DFT results

When PdSe (palladium selenide) (P42/mbc) is calculated with r2SCANh, the theoretical smallest direct gap is 0.96 eV.

When KGeBr3 (Pna21) is calculated with r2SCAN+rVV10, the theoretical smallest direct gap is 2.30 eV.

When Fr2TlAs (francium thallium arsenide) (Amm2) is calculated with HSE, the theoretical smallest direct gap is 0.51 eV, the theoretical energy gap including spin-orbit interaction is 0.38 eV and the theoretical minimum direct band gap with spin-orbit coupling is 0.38 eV.

We ran r²SCAN on VCoSi (vanadium cobalt silicide) (Pnma) and found that its theoretical smallest direct gap is 0.18 eV.

We ran r²SCAN on RbAg2Pb2F7 (rubidium silver lead fluoride) (Immm) and found that its theoretical smallest direct gap is 3.00 eV and its theoretical energy gap including spin-orbit interaction is 1.61 eV.

We ran HSE on FrZnAmTe3 (francium zinc americium telluride) (Cmcm) and found that its theoretical smallest direct gap is 0.77 eV.

We ran HSE on Bi2MgTiO6 (bismuth magnesium titanium oxide) (P21/c) and found that its theoretical smallest direct gap is 3.58 eV, its theoretical energy gap including spin-orbit interaction is 2.94 eV and its theoretical minimum direct band gap with spin-orbit coupling is 3.18 eV.

We ran HSE on Mg5SeS4 (I4/mmm) and found that its theoretical smallest direct gap is 3.66 eV and its theoretical energy gap including spin-orbit interaction is 3.44 eV.